Simulation summary

Task: estimate the DFT (r2SCAN) result for BaPbHf2(BO3)4 in R-3c.
Answer: net moment m per formula unit 0.00 μB

Q: What does DFT (r2SCAN) give for B2 CoFe?
A: The total spin moment per formula unit is 4.81 μB.

Q: What does DFT (r2SCAN) give for stannite-type copper cadmium tin selenide?
A: The total magnetic moment per formula unit is 0.00 μB.

Task: estimate the DFT (r2SCAN) result for YCrNi4 in F-43m (remark: another spin order may be lower).
Answer: magnetic moment per formula unit 5.79 μB

Task: estimate the DFT (r2SCAN) result for MnCoP in Pnma.
Answer: total spin moment per formula unit 3.10 μB

Task: estimate the MS2 result for Co8Ti3W in R3m, #160 (remark: another spin order may be lower).
Answer: magnetic moment per formula unit 8.25 μB

Q: What does DFT (LDA) give for As2Mg6Mn in P-62m, #189 (remark: another spin order may be lower)?
A: The total magnetic moment per formula unit is 3.43 μB.

Task: estimate the r²SCAN+U result for CrF6W in C2/m, #12.
Answer: magnetic moment per formula unit 0.00 μB

Task: estimate the WC result for UFeS3 in Cmcm (remark: another spin order may be lower).
Answer: magnetic moment 2.02 μB per formula unit

Q: What does DFT (r2SCAN) give for NRe2 in P63/mmc, #194?
A: The total magnetic moment is 0.00 μB per formula unit.

Q: What does DFT (r2SCAN) give for B5EuO10Zn in P21/c, #14?
A: The net moment per formula unit is 6.00 μB.

Task: estimate the DFT (r2SCAN) result for Ag2In3Pb in Fmm2, #42.
Answer: total magnetic moment 0.00 μB per formula unit

Q: What does DFT (r2SCAN) give for Ba9Sr40Zn26 in P2/m (remark: the magnetic order is undecided)?
A: The total magnetic moment per formula unit is 2.80 μB.

Q: What does DFT (r2SCAN) give for Mn7S9Zn2 in P3m1, #156?
A: The total spin moment per formula unit is 0.00 μB.

Task: estimate the rev-vdW-DF2 result for HNbS2 in P63/mmc, #194.
Answer: magnetic moment 0.00 μB per formula unit

Task: estimate the hybrid DFT (HSE06) result for HfMoN2 in Pnma, #62.
Answer: total magnetic moment 0.00 μB/formula unit

Task: estimate the r²SCAN+U result for O16P4Sb3V in Pm, #6.
Answer: magnetic moment 2.00 μB/formula unit

Q: What does DFT (LDA) give for NpAsTe in P4/nmm (remark: other calculations of this phase find no net moment)?
A: The total magnetic moment is 3.57 μB/formula unit.

Task: estimate the hybrid DFT (HSE06) result for AsCaLi in Pnma, #62.
Answer: magnetic moment per formula unit 0.00 μB

Task: estimate the DFT (r2SCAN) result for GaHf2N in P63/mmc, #194.
Answer: magnetic moment 0.00 μB per formula unit

Q: What does DFT (r2SCAN) give for FeNbPtRh in Pmmm, #47?
A: The total magnetic moment per formula unit is 1.89 μB.

Task: estimate the DFT (r2SCAN) result for BiSb2Sc8 in C2/m, #12.
Answer: net magnetic moment 0.00 μB/formula unit

Q: What does r²SCAN+U give for F6RbV2 in Imma, #74?
A: The total spin moment per formula unit is 5.00 μB.

Task: estimate the DFT (r2SCAN) result for PSbTi2 in P63/mmc, #194.
Answer: magnetic moment 0.00 μB per formula unit

Q: What does DFT-PBE give for Ba2TiRuO6 in C2/m (remark: another spin order may be lower)?
A: The total magnetic moment per formula unit is 1.93 μB.

Q: What does DFT (r2SCAN) give for Ba3(BO3)2 in R-3c?
A: The total spin moment is 0.00 μB/formula unit.

Task: estimate the DFT (r2SCAN) result for BCaRh3Si in P-6m2, #187.
Answer: magnetic moment per formula unit 0.00 μB

Q: What does DFT (r2SCAN) give for Ca3SbO in Pm-3m?
A: The magnetic moment per formula unit is 0.00 μB.

Q: What does DFT (r2SCAN) give for Rb3TaTe4 in I-43m?
A: The net magnetic moment is 0.00 μB per formula unit.

Task: estimate the r²SCAN+U result for Co6Fe3Ge3O16 in R3m, #160 (remark: the magnetic order is undecided).
Answer: net moment 22.00 μB/formula unit

Task: estimate the hybrid DFT (HSE06) result for Pt4SnU in F-43m, #216 (remark: another spin order may be lower).
Answer: magnetic moment 2.31 μB/formula unit

Task: estimate the PBE+U result for CsO6Si2V in Pmn21, #31 (remark: another spin order may be lower).
Answer: magnetic moment per formula unit 2.0 μB